Simulation summary

Crystal, Space group, Case, Method, Remark, Result
thortveitite-type Ca2As2O7, C2/m, "(001) surface, ending in half a plane of Ca over 2 O, from the bulk band edges", DFT-r2SCAN, -, surface electron affinity (EA) 3.36 eV
In2GaP2As, Cm, "(010) surface, 4.1 Å film", SCAN+rVV10, -, surface electron affinity (EA) 3.57 eV
Rb₂Hg₂SnI₄, I4/mmm, "(1 0 1) surface plane, 18.8 Å slab", DFT-HSE06, -, surface electron affinity (EA) 4.00 eV
Rb₂S₅, P2₁2₁2₁, "(0 1 1) surface plane, Rb (out of Rb₂S₂) termination above half a layer of S, RbS₂ (out of Rb₂S₂) and S, from the bulk band edges", DFT-HSE06, -, surface electron affinity (EA) 1.34 eV
MnInF₃, P1̄, "(0 1 0) surface plane, F termination above In, from the bulk band edges", r2SCAN+U+rVV10, -, surface electron affinity (EA) 3.02 eV
wolframite-type GaTaO₄, -, "(0 1 1) surface plane, O termination above Ga, from the bulk band edges", DFT-HSE06, -, surface electron affinity (EA) 2.86 eV
LiCrP₂O₇, P2₁, "(0 0 1) surface plane, O termination above PO and O, from the bulk band edges", DFT-HSE06, -, surface electron affinity (EA) 5.73 eV
SrGa2Te4, Cccm, "(011) surface, ending in 2 Te over SrGa2, from the bulk band edges", r2SCAN+rVV10, -, surface electron affinity (EA) 4.91 eV
hexagonal perovskite Ba₅Nb₄O₁₅, -, "(011̄1) surface plane, BaO termination above Ba, from the bulk band edges", DFT-r2SCAN, -, surface electron affinity (EA) 1.13 eV
Pt₃TeS₅, Cm, "nanosheet, 2 ML", r2SCAN+rVV10, doubtful, surface electron affinity (EA) 4.31 eV
MgGaAs, C2, "(100) surface, 11.1 Å film", HSE12, -, surface electron affinity (EA) 4.04 eV
SrCrP₂O₇, P2₁/c, "(0 1 1) surface plane, Sr termination above half a layer of O, Cr and O, from the bulk band edges", r2SCAN+U, -, surface electron affinity (EA) 1.07 eV
CaMgOS, Pca2₁, "(1 2 0) surface plane, CaS termination above MgO, from the bulk band edges", DFT-r2SCAN, -, surface electron affinity (EA) 1.86 eV
Cd₅Se₃Te₂, R3m, "(0 1 0) surface plane, 6.6 Å slab", DFT-r2SCAN, -, surface electron affinity (EA) 3.88 eV
PbTiO₃, P2/c, "(1 1 0) surface plane, O termination above PbTi, from the bulk band edges", DFT-HSE06, -, surface electron affinity (EA) 2.89 eV
CaMg₂(SO₄)₃, P6₃/m, "(112̄0) surface plane, 2 O termination above 2 O, S and 2 S, from the bulk band edges", DFT-HSE06, -, surface electron affinity (EA) 2.61 eV
Ti2Ni2GaSb, I-42d, "(001) surface, ending in 2 Ni over Ti, from the bulk band edges", DFT-HSE06, -, surface electron affinity (EA) 3.77 eV
RbInS2, C2/c, "(110) surface, ending in In over 2 S and S, from the bulk band edges", r2SCAN+rVV10, -, surface electron affinity (EA) 2.96 eV
wolframite-type MgMoO₄, P2/c, "(0 1 0) surface plane, 2 O termination above Mg, from the bulk band edges", DFT-r2SCAN, -, surface electron affinity (EA) 4.15 eV
Pb3SSeTe, C2/m, "(100) surface, 13.0 Å film", DFT-HSE06, -, surface electron affinity (EA) 3.54 eV
CdSb₂, I4₁22, "(1 0 0) surface plane, half a layer of Cd termination above Sb, from the bulk band edges", DFT-HSE06, -, surface electron affinity (EA) 4.30 eV
MgCd₂ZnSe₄, I4̄, "(1 0 2) surface plane, Se termination above MgCd₂ZnSe₃, from the bulk band edges", r2SCAN+rVV10, -, surface electron affinity (EA) 4.43 eV
K₂NaScF₆, -, "slab cut parallel to the (100) plane, film thickness ~12 Å", HISS, -, electron affinity (EA) 1.20 eV
LiBaGaP₂, C2/m, "(1 0 0) surface plane, 21.6 Å slab", DFT-PBEsol, -, surface electron affinity (EA) 2.90 eV